Calculated properties

ZnSnPBi [Cc] | rMS-RPBEl | unit cell volume (16 atoms): 454.0 Å³ | volume per atom: 28.38 Å³
In2S5 [No. 12] | r2SCAN+D3(BJ) | volume of the conventional unit cell (14 atoms): 330.3 Å³
Ge3N4 [No. 159] | r2SCAN | unit cell volume (28 atoms): 347.1 Å³
Al3As2Sb [I-4m2] | PET-OMat-S (machine-learned potential) | unit cell volume (Z = 2): 308.0 Å³
CdZnTe2 [No. 156] | bond-order (force field) | cell volume: 122.8 Å³ | number of atoms in the cell: 4
MoPdSi [No. 216] | PET-OMat-S (machine-learned potential) | unit cell volume: 206.5 Å³ | number of atoms in the cell: 12 | volume per atom: 17.21 Å³
Ga2SiS [I-42d] | PBEsol | unit cell volume: 347.8 Å³ | number of atoms in the cell: 16
W2PtNi [Pmm2] | PBEsol | unit cell volume: 56.44 Å³ | number of formula units Z: 1
W | PBEsol | cell volume: 31.38 Å³ | number of atoms in the cell: 2 | volume per atom: 15.69 Å³
V6CrRu [P4/mmm] | WC | cell volume (8 atoms): 101.4 Å³
Ba2Pt2Zn [No. 139] | r2SCAN | volume of the unit cell (Z = 2): 290.4 Å³
Sc3PbO [Pm-3m] | r2SCAN | unit cell volume: 88.92 Å³ | number of atoms in the cell: 5